Computed values

## sodium lithium fluoride (Na$_{2}$LiF$_{3}$) [Immm]
r2SCAN meta-GGA results
remark: doubtful: it includes the strain energy of another functional's geometry
alloy formation enthalpy from the Fm$\bar{3}$m parent compounds LiF and NaF: 46.19 meV atom⁻¹